First-principles data

In4CdZnO8 (No. 216)
functional: MACE-MPA-0 (machine-learned potential)
unit cell volume: 776.1 Å³
number of atoms in the cell: 56

BaTe4O9 (No. 15)
functional: BLYP
unit cell volume (Z = 8): 2181 Å³
volume per atom: 19.47 Å³

NbICl3 (Immm)
functional: r2SCAN+rVV10
unit cell volume (Z = 4): 567.0 Å³

NiAg2I4 (No. 42)
functional: r2SCAN+U+rVV10
unit cell volume: 964.3 Å³
number of atoms in the cell: 28